Calculated properties

With r²SCAN, we obtain for PbBeSiO4 in Cm an O 2p electron count per atom (filled states) of 5.1 and an occupied O 2p band centre relative to the VBM of -2.75 eV.
With r2SCAN+rVV10, we obtain for Pb3CdSe4 in R-3m a Pb 6s electron count per atom (filled states) of 1.9, an occupied Pb 6s band centre relative to the VBM of -7.69 eV, a Pb 6p electron count per atom (filled states) of 1.6, a Cd 4d electron count per atom (filled states) of 10, an occupied Cd 4d band centre relative to the VBM of -8.78 eV and a Se 4p electron count per atom (filled states) of 4.7.
With r²SCAN, we obtain for calcium indium nitride (Ca₂InN) in #63 an In 5s electron count per atom (filled states) of 1.3, a normalized first moment of the occupied In 5s projected density of states about EF of -5.17 eV, an In 5p electron count per atom (filled states) of 2.4, a normalized first moment of the occupied In 5p projected density of states about EF of -1.77 eV, a N 2p electron count per atom (filled states) of 4.9 and a normalized first moment of the occupied N 2p projected density of states about EF of -1.30 eV.
Calculations on Cr3C2 in Pnma with r²SCAN yield a Cr 3d electron count per atom (filled states) of 5.0, a normalized first moment of the occupied Cr 3d projected density of states about EF of -2.94 eV, a C 2p electron count per atom (filled states) of 3.3 and a normalized first moment of the occupied C 2p projected density of states about EF of -4.88 eV.
With r²SCAN, we obtain for LiO₈Sb₃ in #14 a Sb 5s electron count per atom (filled states) of 0.7, an occupied Sb 5s band centre relative to the VBM of -8.51 eV, a Sb 5p electron count per atom (filled states) of 1.1, an occupied Sb 5p band centre relative to the VBM of -4.99 eV, an O 2p electron count per atom (filled states) of 5.1 and an occupied O 2p band centre relative to the VBM of -2.67 eV.
With r2SCAN+rVV10, we obtain for potassium technetium iodide (K₂TcI₆) in #14 a K 3p electron count per atom (filled states) of 6.0, an occupied K 3p band centre relative to the VBM of -12.85 eV, a Tc 4d electron count per atom (filled states) of 5.7, an occupied Tc 4d band centre relative to the VBM of -2.65 eV, an I 5p electron count per atom (filled states) of 5.4 and an occupied I 5p band centre relative to the VBM of -1.45 eV.
With r²SCAN, we obtain for vanadium iridium carbide (V₂IrC) in #166 a V 3d electron count per atom (filled states) of 3.9, a normalized first moment of the occupied V 3d projected density of states about EF of -2.94 eV, an Ir 5d electron count per atom (filled states) of 7.9, a normalized first moment of the occupied Ir 5d projected density of states about EF of -3.42 eV, a C 2p electron count per atom (filled states) of 3.3 and a normalized first moment of the occupied C 2p projected density of states about EF of -4.83 eV.
With r2SCAN+rVV10, we obtain for C₂₂H₂₆Cd₂N₈O₁₈ in #2 a Cd 4d electron count per atom (filled states) of 10, an occupied Cd 4d band centre relative to the VBM of -5.72 eV, a C 2p electron count per atom (filled states) of 2.5, an occupied C 2p band centre relative to the VBM of -4.89 eV, an O 2p electron count per atom (filled states) of 4.8 and an occupied O 2p band centre relative to the VBM of -3.04 eV.